Formula; Space group; Functional; Remark; Result
NaScS2; R-3m; r2SCAN; -; "volume of the conventional unit cell (hexagonal axes, Z = 3) 241.2 Å³; volume per atom 20.10 Å³"
RuPSe; P21/c; HSE06; -; "volume of the conventional unit cell 192.3 Å³; number of atoms in the cell 12"
ZnVF5; C2/c; PBEsol; -; volume of the conventional unit cell (Z = 4) 348.8 Å³
HfSnSi2O8; I-4m2; MACE-MPA-0 (machine-learned potential); -; "volume of the conventional unit cell (Z = 2) 263.7 Å³; volume per atom 10.99 Å³"
Hf3Zr; Pmm2; PBEsol; -; "volume of the conventional unit cell 87.29 Å³; number of formula units Z 1"
PbZn4Te5; I-4m2; r2SCAN; -; volume of the conventional unit cell (Z = 2) 634.6 Å³
Cs2HfI6; Fm-3m; r2SCAN; -; "volume of the conventional unit cell (36 atoms) 1642 Å³; volume per atom 45.60 Å³"
Al2GeTe; I-42d; HSE06+D3; -; "volume of the conventional unit cell 411.5 Å³; number of formula units Z 4; volume per atom 25.72 Å³"
PbHfO3; Amm2; PBE; -; "volume of the conventional unit cell 145.6 Å³; number of atoms in the cell 10"
Ni2PdPt; P4/mmm; r2SCAN; -; "volume of the conventional unit cell 52.00 Å³; number of atoms in the cell 4"
Sc4CS3; Cmmm; PET-MAD-S 1.6 (machine-learned potential); -; volume of the conventional unit cell (16 atoms) 264.9 Å³
jalpaite Ag3CuS2; -; AM05; -; volume of the conventional unit cell (48 atoms) 837.6 Å³
Au5NiAs; P4/mmm; HSE06; -; volume of the conventional unit cell (Z = 1) 124.2 Å³
Ba2BiTaO6; R-3; PBEsol; -; "volume of the conventional unit cell (hexagonal axes, Z = 3) 465.8 Å³; volume per atom 15.53 Å³"
NbHfS4; P-6m2; r²SCAN+D3(BJ); -; "volume of the conventional unit cell (6 atoms) 125.2 Å³; volume per atom 20.86 Å³"
CrCl3; P3_212; rVV10; doubtful: the cell's symmetry or starting geometry may have kept it from a lower structure; "volume of the conventional unit cell 577.6 Å³; number of atoms in the cell 24"
SiB4As3; P-43m; r²SCAN+rVV10; -; "volume of the conventional unit cell 107.1 Å³; number of formula units Z 1"
C10H14Br2Ru; P-1; r²SCAN+rVV10; -; "volume of the conventional unit cell 552.4 Å³; number of formula units Z 2"
Ag2BeSnTe4; I-4; r²SCAN+rVV10; -; "volume of the conventional unit cell 476.5 Å³; number of formula units Z 2"
Ag2CdGeTe2Se2; C2; r2SCAN; -; volume of the conventional unit cell (16 atoms) 469.3 Å³
LaMnGe2; P2_1/m; r2SCAN; -; volume of the conventional unit cell (8 atoms) 171.4 Å³
Sr2ZrSnO6; C2/m; rigid-ion Morse (force field); -; "volume of the conventional unit cell 274.9 Å³; number of atoms in the cell 20; volume per atom 13.74 Å³"
CsYbP2O7; P2_1/c; r2SCAN; -; "volume of the conventional unit cell 722.5 Å³; number of formula units Z 4"
CdHgSSe; P3m1; Stillinger-Weber (force field); -; "volume of the conventional unit cell 105.5 Å³; number of formula units Z 1; volume per atom 26.36 Å³"
KHg2AlTe4; I-42m; r²SCAN+rVV10; -; volume of the conventional unit cell (Z = 2) 539.0 Å³
RbAc2AlS5; I4/mcm; r²SCAN+rVV10; -; volume of the conventional unit cell (36 atoms) 940.0 Å³
MgZnZr6O2; Fm-3m; r2SCAN; -; "volume of the conventional unit cell 709.9 Å³; number of formula units Z 4"
CoIn4; Pm-3m; PBEsol; -; "volume of the conventional unit cell 118.8 Å³; number of atoms in the cell 5"
Sc4Ir3; R-3m; PBEsol; -; "volume of the conventional unit cell (hexagonal axes) 381.7 Å³; number of formula units Z 3"
In2SnS; R-3m; PET-MAD-S 1.6 (machine-learned potential); -; "volume of the conventional unit cell (hexagonal axes) 303.5 Å³; number of formula units Z 3"
FeGa2; Fmmm; r2SCAN; -; volume of the conventional unit cell (24 atoms) 387.1 Å³
KAs3; I4/mcm; r2SCAN; doubtful: it relaxed to a cell whose proportions differ from the given one's by over 8%; volume of the conventional unit cell (16 atoms) 547.2 Å³